Simulation summary

Q: What does WC give for rhombohedral AgVF$_{6}$ in R$\bar{3}$, no. 148?
A: The unit cell volume (hexagonal axes, Z = 3) is 350.4 Å³ and the volume per atom is 14.60 Å³.

Q: What does r2SCAN give for tetragonal Na$_{2}$GaBO$_{4}$ in I$\bar{4}$, no. 82?
A: The unit cell volume (16 atoms) is 169.1 Å³.

Task: estimate the r²SCAN+rVV10 result for monoclinic CsNpRuS$_{3}$ in P2$_{1}$/m, no. 11.
Answer: unit cell volume (12 atoms) 332.9 Å³

Task: estimate the PET-OMat-S (machine-learned potential) result for Sc3TlIn2Te6 in C2/m.
Answer: unit cell volume 756.8 Å³ and number of atoms in the cell 24

Task: estimate the HSE06+D3 result for monoclinic C$_{2}$H$_{6}$Cd in P2$_{1}$/c, no. 14.
Answer: unit cell volume 392.0 Å³ and number of formula units Z 4

Task: estimate the r2SCAN result for monoclinic WAl$_{4}$ in Cm, no. 8.
Answer: unit cell volume (Z = 6) 475.2 Å³

Q: What does PBE give for rhombohedral Sn$_{4}$S$_{7}$Se in R3m, no. 160?
A: The unit cell volume (hexagonal axes) is 895.5 Å³ and the number of formula units Z is 3.

Task: estimate the PBEsol result for rutile-type iridium(IV) oxide.
Answer: unit cell volume 63.06 Å³, number of atoms in the cell 6 and volume per atom 10.51 Å³

Q: What does vdW-DF-cx give for In2BAlSb4 in P-4m2?
A: The unit cell volume is 235.3 Å³, the number of atoms in the cell is 8 and the volume per atom is 29.41 Å³.

Q: What does r²SCAN+rVV10 give for ClEuO4Sb2 in P4/mmm, no. 123?
A: The unit cell volume is 125.6 Å³ and the number of formula units Z is 1.

Task: estimate the r²SCAN-L result for trigonal CsTlTaCl$_{6}$ in P3m1, no. 156.
Answer: unit cell volume (Z = 1) 254.9 Å³

Task: estimate the r2SCAN result for tetragonal Fe$_{5}$Sb$_{4}$ in I4/m, no. 87.
Answer: unit cell volume 339.5 Å³, number of atoms in the cell 18 and volume per atom 18.86 Å³